DFT results

| crystal | space group | system | theory | remark | result |
|---|---|---|---|---|---|
| Cd4TeSe3 | Pmm2 | Te vacancy, in the growth that favours it most | r2SCAN+rVV10 with HSE06 band edges | further charges may be stable | formation energy with Fermi level at valence band top (charge +2) 0.13 eV; formation energy with Fermi level at valence band top (charge +1) 1.30 eV; formation energy with Fermi level at valence band top (charge 0) 1.70 eV |
| LaSnSbO6 | P312 | electrons | r2SCAN + SOC | - | Seebeck coefficient at 600 K (doping 1e+18 per cm³) -486 μV/K; Seebeck coefficient at 600 K (doping 1e+19 per cm³) -291 μV/K; Seebeck coefficient at 600 K (doping 1e+20 per cm³) -119 μV/K |